DFT results

Task: estimate the r²SCAN+rVV10 result for TaTe<sub>3</sub> (No. 11).
Answer: magnetic moment 0.0 μB per atom